r2SCAN gives triclinic CuZn3InS5 in P1, triclinic (remark: signs depend on the cell's orientation) a second-order nonlinear coefficient d11 of 7.09 pm/V, a second-order nonlinear coefficient d32 of -6.24 pm/V, a second-order nonlinear coefficient d31 of 3.10 pm/V, a second-order nonlinear coefficient d33 of -1.99 pm/V, a second-order nonlinear coefficient d16 of 1.32 pm/V and a second-order nonlinear coefficient d13 of -1.10 pm/V.
r2SCAN predicts that cubic BaSrInSbO6 in F-43m, cubic (remark: signs depend on the cell's orientation) has a second-order nonlinear coefficient d14 of -0.19 pm/V.
r2SCAN gives monoclinic CdZnSe2 in Cm, monoclinic (remark: signs depend on the cell's orientation) a second-order nonlinear coefficient d11 of 28.9 pm/V, a second-order nonlinear coefficient d32 of -22.8 pm/V, a second-order nonlinear coefficient d13 of -17.8 pm/V, a second-order nonlinear coefficient d33 of 15.6 pm/V, a second-order nonlinear coefficient d31 of 12.0 pm/V and a second-order nonlinear coefficient d12 of -11.3 pm/V.
r2SCAN predicts that La5AgSe8 in I-4 (remark: signs depend on the cell's orientation) has a second-order nonlinear coefficient d14 of 8.46 pm/V and a second-order nonlinear coefficient d31 of 1.38 pm/V.
r2SCAN gives cubic RhSbTe in P213, cubic (remark: signs depend on the cell's orientation) a second-order nonlinear coefficient d14 of -61.9 pm/V.
r2SCAN gives hexagonal KCd(CO3)F in P-6c2, hexagonal (remark: signs depend on the cell's orientation) a second-order nonlinear coefficient d22 of 2.88 pm/V.
r2SCAN gives beta-Ag2HgI4 (remark: signs depend on the cell's orientation) a second-order nonlinear coefficient d14 of 30.9 pm/V and a second-order nonlinear coefficient d31 of -5.29 pm/V.
r2SCAN predicts that tetragonal MgZnSi2P4 in I-4, tetragonal (remark: signs depend on the cell's orientation) has a second-order nonlinear coefficient d14 of 48.5 pm/V and a second-order nonlinear coefficient d31 of 3.03 pm/V.
r2SCAN gives Ge4SeS3 in Pm (remark: signs depend on the cell's orientation) a second-order nonlinear coefficient d12 of 81.3 pm/V, a second-order nonlinear coefficient d11 of -23.2 pm/V, a second-order nonlinear coefficient d31 of 15.2 pm/V, a second-order nonlinear coefficient d33 of 8.69 pm/V, a second-order nonlinear coefficient d13 of -6.08 pm/V and a second-order nonlinear coefficient d32 of 5.66 pm/V.
r2SCAN gives LiGaO2 in Pna21 (remark: signs depend on the cell's orientation) a second-order nonlinear coefficient d33 of 1.02 pm/V, a second-order nonlinear coefficient d32 of -0.33 pm/V and a second-order nonlinear coefficient d31 of 0.05 pm/V.
r2SCAN gives monoclinic Na(N2H4)2(BH4) in Cc, monoclinic (remark: signs depend on the cell's orientation) a second-order nonlinear coefficient d11 of -0.16 pm/V, a second-order nonlinear coefficient d12 of 0.14 pm/V, a second-order nonlinear coefficient d13 of -0.09 pm/V, a second-order nonlinear coefficient d31 of 0.08 pm/V, a second-order nonlinear coefficient d33 of -0.08 pm/V and a second-order nonlinear coefficient d32 of -0.07 pm/V.
r2SCAN gives Ga3AlSb4 in P-43m (remark: signs depend on the cell's orientation) a second-order nonlinear coefficient d14 of 231 pm/V.